crystal & space group & functional & SCPH atomic volume at 300 K using an r2SCAN-corrected potential [Å3/atom] & vibrational anharmonicity σ at 300 K calculated by SCPH with an r2SCAN-corrected machine-learning force field \\
\hline
Rb2ZnSn & #63 & self-consistent phonons (a learned potential corrected by r²SCAN, on DFT's structure as the potential relaxed it when warm) & 40.73 & 0.28 \\